Formula	Space group	Method	Result
Ti$_{3}$SiO$_{8}$	No. 12	PET-OMat-S (machine-learned potential)	unit cell volume 239.7 Å³; number of atoms in the cell 24
L10 FePt	P4/mmm	optB88-vdW	unit cell volume (2 atoms) 28.21 Å³; volume per atom 14.10 Å³
Rh$_{2}$Mg$_{3}$H$_{12}$	No. 147	r2SCAN	unit cell volume (Z = 1) 142.3 Å³; volume per atom 8.370 Å³
MgCs$_{2}$Br$_{4}$	No. 139	HSE06	unit cell volume (14 atoms) 526.4 Å³; volume per atom 37.60 Å³
ScNi3Ge2	P6/mmm	r2SCAN	unit cell volume (Z = 1) 83.16 Å³
Ga$_{3}$Ni$_{2}$Mn	No. 123	PET-OMat-S (machine-learned potential)	unit cell volume 75.90 Å³; number of atoms in the cell 6
Au2TaF3	P21/m	r2SCAN	unit cell volume 1024 Å³; number of formula units Z 10; volume per atom 17.07 Å³
green phase BaCuHo2O5	-	PBE0	unit cell volume 484.6 Å³; number of formula units Z 4